First-principles data

[r2SCAN meta-GGA] TbMgAl6 [Fm-3m]: cell volume V = 585.3 Å³, number of formula units Z = 4, volume per atom = 18.29 Å³
[PET-OMat-S (machine-learned potential)] TaTiPtAl3 intermetallic [P6_3mc]: cell volume V (12 atoms) = 187.9 Å³
[BLYP] Ba2O7Si2Zn [C2/c]: cell volume V = 761.8 Å³, number of atoms in the cell = 48
[r2SCAN meta-GGA] AsO5V [Cc]: cell volume V = 442.1 Å³, number of formula units Z = 4, volume per atom = 15.79 Å³
[r2SCAN meta-GGA] CrAl3 intermetallic [Pmmn]: cell volume V (Z = 6) = 353.0 Å³
[DFT (PBEsol)] Zr5Se4 [I4/m]: cell volume V (Z = 2) = 385.7 Å³, volume per atom = 21.43 Å³
[HSE06 hybrid DFT] Na3GaI4 (sodium gallium iodide) [I4/mmm]: cell volume V (Z = 2) = 560.0 Å³, volume per atom = 35.00 Å³
[r2SCAN+rVV10] SrHgSe2 [Pnma]: cell volume V (Z = 4) = 456.2 Å³